First-principles data

NiCo3Te8 [C2/m, no. 12] by r2SCAN+rVV10 → volume 23 Å³/atom
P63/mmc Ti2AlN(0001) on P-3m1 Rb2PtC2(11-20) by r2SCAN+rVV10 (remark: this method failed a lab check: work of separation) → interface separation energy 1.65 J m-2
BeCdGe2As4 [I-4, no. 82] by DSH+SOC → theoretical E_g 0.9 eV
3C-gallium monophosphide, point defect Mg_Ga, optimal growth conditions for forming the defect by r2SCAN with HSE06 band edges → formation energy (charge 0, Fermi level at VBM) 1.52 eV, formation energy (charge -1, Fermi level at VBM) 1.57 eV
hexagonal tungsten silicide [P6_222, no. 180], point defect In_Si by HSE06 → (0/-1) charge transition level above the VBM 0.00 eV, (0/-1) charge transition level below the CBM 0.44 eV
alpha-dimagnesium tricarbide, Mg 2p3/2 core-level photoemission by HSE06 → core-electron binding energy (CEBE) measured from the VB top 49.32 eV
Fe6Ni5Cu [Cmmm, no. 65] by r2SCAN → ΔH_f -0.1 eV atom⁻¹
C4H6O2N2 [Pc, no. 7] by r2SCAN+rVV10 → N 2p orbital occupancy per atom 3.7, centroid of the occupied N 2p PDOS (E_VBM = 0) -3.73 eV
CaLa3Sb4 [Pm-3m, no. 221] by r2SCAN+rVV10 → R at λ = 450 nm 34 %, R at λ = 550 nm 30 %, R at λ = 633 nm 29 %, R at λ = 650 nm 30 %
SnV4O12 [C2, no. 5] by r2SCAN + spin-orbit coupling → valence-band spin splitting 0.00 meV, conduction band spin-splitting energy 17 meV
a-Si0.61B0.28Al0.11O1.81 by r2SCAN+rVV10 (remark: a learned potential made the glass; the cells have voids; this method failed its lab check; its conductivities tend to be low) → Allen–Feldman (AF) thermal conductivity at room temperature 0.821 W/(m K), coefficient of thermal diffusivity at room temperature 0.474 mm²/s
LaCu2GaP [I4mm, no. 107] by r2SCAN → ρ × λ (worst axis) 28.5 ×10⁻¹⁶ Ω m²